Computed values

Q: What does DFT-r2SCAN give for Ba5Zn (C2/m)?
A: The site moments (Zn) is 0.07 μB.

Q: What does DFT-r2SCAN give for the Sr-Mg-In compound Sr8MgIn2 (#71)?
A: The site moments (Mg) is 0.05 μB.

Task: estimate the DFT-r2SCAN result for CdPuF5 (C2/c).
Answer: site moments (Pu) 4.34 μB

Q: What does DFT-r2SCAN give for the Mn-Co-Ga compound MnCo3Ga4 (#123)?
A: The site moments (Mn) is 3.19 μB.

Task: estimate the DFT-r2SCAN result for the lithium europium iridium hydride LiEuIrH6 (#216).
Answer: site moments (Eu) 6.71 μB

Task: estimate the r2SCAN+U result for the francium nickel cobalt fluoride FrNiCoF6 (#74).
Answer: site moments (Ni) -1.71 μB and site moments (Co) 3.13 μB

Task: estimate the r2SCAN+U result for Ba3Fe2IrO9 (P63mc).
Answer: site moments (Ir) 1.13 μB

Q: What does r2SCAN+rVV10 give for the rubidium cadmium neptunium telluride RbCdNpTe3 (#11)?
A: The site moments (Np) is 3.84 μB.

Task: estimate the DFT-r2SCAN result for NbCo8 (I4/mmm).
Answer: site moments (Nb) -0.50 μB

Q: What does r2SCAN+U give for Li4NiCo3(PO4)4 (#6)?
A: The site moments (Ni) is -1.73 μB.

Task: estimate the DFT-r2SCAN result for the Ca-Fe-Al compound CaFe3Al9 (#12).
Answer: site moments (Ca) -0.04 μB

Task: estimate the DFT-r2SCAN result for the calcium technetium fluoride CaTc2F11 (#140).
Answer: site moments (Tc) 1.30 μB

Q: What does DFT-r2SCAN give for the Ti-Ta-Cr-Ru compound TiTaCrRu (#99)?
A: The site moments (Ti) is -0.28 μB, the site moments (Ta) is -0.18 μB, the site moments (Cr) is 1.27 μB and the site moments (Ru) is 0.07 μB.

Q: What does DFT-r2SCAN give for the calcium manganese cobalt phosphide CaMnCoP2 (#119)?
A: The site moments (Ca) is 0.03 μB, the site moments (Mn) is 2.81 μB, the site moments (Co) is -1.16 μB and the site moments (P) is -0.07 μB.

Task: estimate the r2SCAN+rVV10 result for the potassium chromium sulfide K2CrS3 (#15).
Answer: site moments (Cr) 1.96 μB

Q: What does r2SCAN+rVV10 give for Rb2Hg3UBr6 (C2/m)?
A: The site moments (U) is 1.95 μB.